Task: estimate the PBEsol+DMFT result for W2NiAl3 (space group R-3m).
Answer: Sommerfeld coefficient γ 6.432 mJ/(mol K²)

Task: estimate the PBEsol+DMFT result for FeAuGa2 (space group Pmma).
Answer: Sommerfeld coefficient γ 15.580 mJ/(mol K²)

Task: estimate the PBEsol+DMFT result for CrRh2 (space group C2/m).
Answer: Sommerfeld coefficient γ 14.649 mJ/(mol K²)

Q: What does PBEsol+DMFT give for Ni3AuO (space group Pm-3m)?
A: The Sommerfeld coefficient γ is 31.070 mJ/(mol K²).

Task: estimate the PBEsol+DMFT result for the (100) surface plane of CoVS3 (space group P21/m) (t_film = 5.8 Å).
Answer: Sommerfeld coefficient γ 23.780 mJ/(mol K²)

Task: estimate the PBEsol+DMFT result for Mn7Ni (space group Pmmm) (+3% biaxial strain parallel to (001)).
Answer: Sommerfeld coefficient γ 61.648 mJ/(mol K²)

Q: What does PBEsol+DMFT give for La2Mo2C3 (space group C2/m)?
A: The Sommerfeld coefficient γ is 4.928 mJ/(mol K²).

Task: estimate the PBEsol+DMFT result for Ti2TaIn (space group P4/mmm).
Answer: Sommerfeld coefficient γ 9.964 mJ/(mol K²)

Task: estimate the PBEsol+DMFT result for W3VSe4Te4 (space group Pmm2).
Answer: Sommerfeld coefficient γ 8.65 mJ/(mol K²)

Task: estimate the PBEsol+DMFT result for TiAu6Ag (space group C2/m).
Answer: Sommerfeld coefficient γ 11.096 mJ/(mol K²)

Task: estimate the PBEsol+DMFT result for AlFe2Si (space group Fm-3m).
Answer: Sommerfeld coefficient γ 11.784 mJ/(mol K²)

Q: What does PBEsol+DMFT give for VMnFeGa (space group F-43m)?
A: The Sommerfeld coefficient γ is 17.540 mJ/(mol K²).

Q: What does PBEsol+DMFT give for PdPtH6 (space group R-3) (-0.8% biaxial strain parallel to (10-10))?
A: The Sommerfeld coefficient γ is 2.424 mJ/(mol K²).

Task: estimate the PBEsol+DMFT result for hexagonal close-packed nickel (Ni) (uniaxial strain ε = +1.5% along [0001]).
Answer: Sommerfeld coefficient γ 26.70 mJ/(mol K²)
In the lab, unstrained Ni (Fm-3m) shows a Sommerfeld coefficient of 7.3 mJ/(mol K²) (approximate, below 5 K).

Q: What does PBEsol+DMFT give for VZn3Ga3 (space group R-3m)?
A: The Sommerfeld coefficient γ is 4.977 mJ/(mol K²).

Q: What does PBEsol+DMFT give for Co2CuAl (space group P4/mmm)?
A: The Sommerfeld coefficient γ is 36.424 mJ/(mol K²).

Task: estimate the PBEsol+DMFT result for CrCo2 (space group Cm).
Answer: Sommerfeld coefficient γ 15.006 mJ/(mol K²)

Task: estimate the PBEsol+DMFT result for Rh5Pb3 (space group Cmmm).
Answer: Sommerfeld coefficient γ 16.072 mJ/(mol K²)

Task: estimate the PBEsol+DMFT result for NiCuPTe2 (space group Cmc21).
Answer: Sommerfeld coefficient γ 6.210 mJ/(mol K²)

Q: What does PBEsol+DMFT give for PdNi5 (space group Cmmm)?
A: The Sommerfeld coefficient γ is 149.16 mJ/(mol K²).

Q: What does PBEsol+DMFT give for Ni9ZnGa2 (space group P4/mmm)?
A: The Sommerfeld coefficient γ is 81.23 mJ/(mol K²).

Q: What does PBEsol+DMFT give for VS2 (space group P63/mmc)?
A: The Sommerfeld coefficient γ is 8.736 mJ/(mol K²).

Task: estimate the PBEsol+DMFT result for CoRuAl (space group P3m1).
Answer: Sommerfeld coefficient γ 20.226 mJ/(mol K²)

Q: What does PBEsol+DMFT give for Ti3Ag3Pt2 (space group R-3m) (superlattice period 1 + 1)?
A: The Sommerfeld coefficient γ is 32.616 mJ/(mol K²).

Q: What does PBEsol+DMFT give for Mg3MoN3 (space group Cmcm) (-0.8% biaxial strain parallel to (001))?
A: The Sommerfeld coefficient γ is 2.408 mJ/(mol K²).

Task: estimate the PBEsol+DMFT result for Ru4Cu3NiP4 (space group P-43m).
Answer: Sommerfeld coefficient γ 14.44 mJ/(mol K²)

Task: estimate the PBEsol+DMFT result for VZnBi (space group I4/mmm).
Answer: Sommerfeld coefficient γ 6.864 mJ/(mol K²)

Task: estimate the PBEsol+DMFT result for Pd5Ni4 (space group Immm).
Answer: Sommerfeld coefficient γ 141.57 mJ/(mol K²)

Q: What does PBEsol+DMFT give for PdIrTe3 (space group Cmc21)?
A: The Sommerfeld coefficient γ is 7.605 mJ/(mol K²).

Task: estimate the PBEsol+DMFT result for CoCrP2 (space group P21/m).
Answer: Sommerfeld coefficient γ 7.080 mJ/(mol K²)

Task: estimate the PBEsol+DMFT result for Hf3VN (space group Pm-3m).
Answer: Sommerfeld coefficient γ 15.140 mJ/(mol K²)

Task: estimate the PBEsol+DMFT result for a slab model of the (100) surface of VWRu (thickness ≈ 8 Å, Os substituted for the outermost Ru).
Answer: Sommerfeld coefficient γ 8.613 mJ/(mol K²)